{"formula": "Ba1 La1 Sb1", "sg": "No. 129", "xc": "r2SCAN+rVV10", "cell volume V [Å³]": 229.9, "number of formula units Z": 2, "volume per atom [Å³]": 38.32}
{"formula": "K1 O6 Sb1 Te1", "sg": "No. 149", "xc": "r2SCAN", "volume of the conventional unit cell (9 atoms) [Å³]": 142.7}
{"formula": "Tl2PbS2", "sg": "R-3m", "xc": "r2SCAN", "volume of the unit cell (hexagonal axes) [Å³]": 443.1, "number of atoms in the cell": 15}
{"formula": "BaSc2HfO6", "sg": "R32", "xc": "r2SCAN", "unit-cell volume (hexagonal axes) [Å³]": 394.7, "number of atoms in the cell": 30}
{"formula": "As2 Ni2 Sr1", "sg": "No. 139", "xc": "HSE06", "unit cell volume [Å³]": 174.2, "number of formula units Z": 2}
{"formula": "Be4 Cu1", "sg": "No. 11", "xc": "r2SCAN", "cell volume [Å³]": 86.40, "number of formula units Z": 2}
{"formula": "As1 Pt5 Zr1", "sg": "No. 123", "xc": "r2SCAN+rVV10", "unit cell volume [Å³]": 115.8, "number of formula units Z": 1, "volume per atom [Å³]": 16.54}
{"formula": "Al2 Pt1 Ti1", "sg": "No. 123", "xc": "EAM (force field)", "remark": "doubtful: it relaxed to a cell whose proportions differ from the given one's by over 8%", "unit cell volume (4 atoms) [Å³]": 64.36}
{"formula": "cubic germanium selenide", "xc": "MS2", "volume of the conventional unit cell (8 atoms) [Å³]": 172.9}
{"formula": "Mg12Zn2In3Ga", "sg": "P-6", "xc": "HSE06", "unit-cell volume [Å³]": 384.0, "number of formula units Z": 1}
{"formula": "zirconium monosulfide", "sg": "No. 109", "xc": "PBEsol", "volume of the conventional unit cell (8 atoms) [Å³]": 137.7}
{"formula": "europium(III) fluoride", "sg": "No. 62", "xc": "r2SCAN+D3", "unit cell volume (16 atoms) [Å³]": 201.9}